Simulation summary

r2SCAN predicts that Tl2UO4 (I4/mmm) has an energy above hull of 13 meV/atom, a cohesive energy of 5.26 eV/atom, a density of 8.98 g/cm³ and a formation energy with spin-orbit coupling of -2.237 eV/atom.